First-principles data

compound	symmetry	theory	result
C8H5NO6	C2/c	r2SCAN+rVV10	Vzz(N) -2.07 ×10²¹ V/m²; asymmetry parameter of the electric field gradient at N 0.11; N quadrupolar coupling constant CQ (absolute value) 1.02 MHz; highest-frequency N NQR line 0.796 MHz
RhAlAc2O6	Fm-3m	r2SCAN	Vzz(Al) 0.00 ×10²¹ V/m²; Vzz(Rh) 0.00 ×10²¹ V/m²; Vzz(Ac) 0.00 ×10²¹ V/m²; Vzz(O) 8.39 ×10²¹ V/m²; asymmetry parameter of the electric field gradient at O 0.00; O quadrupolar coupling constant CQ (absolute value) 5.20 MHz
ZnAgCa3	P2_1/m	r2SCAN	Vzz(Ag) -2.77 ×10²¹ V/m²; asymmetry parameter of the electric field gradient at Ag 0.58; Vzz(Zn) -2.17 ×10²¹ V/m²; asymmetry parameter of the electric field gradient at Zn 0.16; Zn quadrupolar coupling constant CQ (absolute value) 6.41 MHz; highest-frequency Zn NQR line 1.91 MHz
LiSrBi	Pnma	r2SCAN+rVV10	Vzz(Li) 0.04 ×10²¹ V/m²; asymmetry parameter of the electric field gradient at Li 0.57; Li quadrupolar coupling constant CQ (absolute value) 0.038 MHz; highest-frequency Li NQR line 0.020 MHz; Vzz(Sr) 1.71 ×10²¹ V/m²; asymmetry parameter of the electric field gradient at Sr 0.29
IrRuV2	Amm2	r2SCAN	Vzz(Ru) -2.06 ×10²¹ V/m²; Ru quadrupolar coupling constant CQ (absolute value) 22.9 MHz; highest-frequency Ru NQR line 6.33 MHz
NiCaGe2O6	P2_1/c	r2SCAN+U	Vzz(Ca) -3.66 ×10²¹ V/m²; asymmetry parameter of the electric field gradient at Ca 0.12; Ca quadrupolar coupling constant CQ (absolute value) 3.62 MHz; highest-frequency Ca NQR line 0.774 MHz; Vzz(Ni) 4.27 ×10²¹ V/m²; asymmetry parameter of the electric field gradient at Ni 0.65
Ni5SbAs	P4/mmm	r2SCAN	Vzz(Sb) -2.27 ×10²¹ V/m²; asymmetry parameter of the electric field gradient at Sb 0.00; Sb quadrupolar coupling constant CQ (absolute value) 29.7 MHz; highest-frequency Sb NQR line 8.92 MHz; Vzz(As) 5.64 ×10²¹ V/m²; asymmetry parameter of the electric field gradient at As 0.00
RuMnY	Imma	r2SCAN	Vzz(Y) -0.75 ×10²¹ V/m²; asymmetry parameter of the electric field gradient at Y 0.17; Vzz(Mn) -5.50 ×10²¹ V/m²; asymmetry parameter of the electric field gradient at Mn 0.40; Mn quadrupolar coupling constant CQ (absolute value) 43.9 MHz; highest-frequency Mn NQR line 12.8 MHz
BeNa2SiS4	I-4	r2SCAN	Vzz(S) 11.3 ×10²¹ V/m²; asymmetry parameter of the electric field gradient at S 0.25; S quadrupolar coupling constant CQ (absolute value) 19.0 MHz; highest-frequency S NQR line 9.59 MHz
Cs2Cd(SeO3)2	R-3m	r2SCAN	Vzz(Se) -33.6 ×10²¹ V/m²; asymmetry parameter of the electric field gradient at Se 0.00; Vzz(O) 13.4 ×10²¹ V/m²; asymmetry parameter of the electric field gradient at O 0.18; O quadrupolar coupling constant CQ (absolute value) 8.28 MHz; highest-frequency O NQR line 2.47 MHz
Zn4B6O12Se	I-43m	r2SCAN	Vzz(Zn) -1.59 ×10²¹ V/m²; asymmetry parameter of the electric field gradient at Zn 0.00; Zn quadrupolar coupling constant CQ (absolute value) 4.70 MHz; highest-frequency Zn NQR line 1.41 MHz; Vzz(B) -0.139 ×10²¹ V/m²; asymmetry parameter of the electric field gradient at B 0.00
Bi2Pd4Ca3As2	P-3m1	r2SCAN	Vzz(Bi) 24.0 ×10²¹ V/m²; asymmetry parameter of the electric field gradient at Bi 0.00; Bi quadrupolar coupling constant CQ (absolute value) 245 MHz; highest-frequency Bi NQR line 40.9 MHz; Vzz(As) 2.15 ×10²¹ V/m²; asymmetry parameter of the electric field gradient at As 0.00